Calculations on Li2 S1 Se2 Si1 in Cc, no. 9 with SevenNet-l3i5 (machine-learned potential) yield a unit cell volume of 538.3 Å³ and a number of atoms in the cell of 24.

With r2SCAN+D3(BJ)-ATM, we obtain for β-Lu₂Si₂O₇ a unit cell volume (Z = 2) of 274.3 Å³.

Calculations on La2 P1 in Pnnm, no. 58 with HSE06 yield a unit cell volume of 200.2 Å³ and a number of atoms in the cell of 6.

With HSE06, we obtain for Hf3Zr3P2As2 in Cm a unit cell volume of 393.7 Å³, a number of formula units Z of 2 and a volume per atom of 19.68 Å³.

Calculations on CsCl-type LaCd in Pm3̄m, no. 221 with SevenNet-0 (machine-learned potential) yield a unit cell volume of 61.22 Å³ and a number of formula units Z of 1.

Calculations on Bi2 Sn1 Zn1 in I4̄2d, no. 122 with r2SCAN+SOC yield a unit cell volume of 561.1 Å³, a number of formula units Z of 4 and a volume per atom of 35.07 Å³.

Calculations on W5Mo3 in R32 with r2SCAN yield a unit cell volume (hexagonal axes) of 386.5 Å³, a number of formula units Z of 3 and a volume per atom of 16.10 Å³.

Calculations on ZrHfO4 in P4/mmm with PBEsol yield a unit cell volume of 64.55 Å³ and a number of atoms in the cell of 6.